- Heusler LiNi₂Ge in #225: DFT-PBE magnetic moment 0.00 μB per formula unit
- BaSrMo2O6 in P4/mmm: DFT (r2SCAN) net magnetic moment 0.00 μB/formula unit